Formula & Symmetry & Theory & Result \\
\hline
Sr2PtCuAl4 & Pm & PET-OMat-S (machine-learned potential) & unit cell volume 175.9 Å³; number of atoms in the cell 8 \\
InPb & R$\bar{3}$m & PET-MAD-S 1.6 (machine-learned potential) & unit cell volume (hexagonal axes) 173.0 Å³; number of atoms in the cell 6 \\
LuRh3B2 & P6/mmm & PBE & unit cell volume 78.48 Å³; number of formula units Z 1 \\
BaAg$_2$SiTe$_3$Se & Cm & r²SCAN & unit cell volume (Z = 2) 494.2 Å³ \\
Ga$_3$Al$_2$P$_3$Sb$_2$ & Imm2 & r2SCAN+D3(BJ) & unit cell volume 463.1 Å³; number of atoms in the cell 20 \\
SiTe$_2$ (silicon ditelluride) & I4/mcm & MACE-MPA-0 (machine-learned potential) & unit cell volume (Z = 4) 315.8 Å³ \\
HfV2C2 & C2 & PET-OMAD-S (machine-learned potential) & unit cell volume 234.0 Å³; number of formula units Z 4 \\
NaAgGa$_6$ & P4/mmm & r²SCAN & unit cell volume (Z = 1) 159.2 Å³ \\
Bi2S2Te & C2/m & HSE06+D3(BJ) & unit cell volume 271.8 Å³; number of atoms in the cell 10 \\
Li$_2$LaSiN$_3$ & C2/m & r²SCAN & unit cell volume 361.2 Å³; number of formula units Z 4; volume per atom 12.90 Å³ \\
SrPbZr$_2$O$_6$ & P4/mmm & PBEsol & unit cell volume 141.4 Å³; number of atoms in the cell 10 \\
wurtzite magnesium selenide & P6$_3$mc & LDA & unit cell volume 101.6 Å³; number of atoms in the cell 4 \\
Co$_6$Pd & C2/m & PBEsol & unit cell volume 154.8 Å³; number of atoms in the cell 14 \\
KRe2S6 & Fd-3m & r2SCAN+rVV10 & unit cell volume (72 atoms) 1812 Å³; volume per atom 25.16 Å³ \\
A15 Nb$_3$Te & - & PET-MAD-S 1.6 (machine-learned potential) & unit cell volume (8 atoms) 146.1 Å³ \\
RbTlCl3 & Fm-3m & PET-OMat-S (machine-learned potential) & unit cell volume 1426 Å³; number of atoms in the cell 40 \\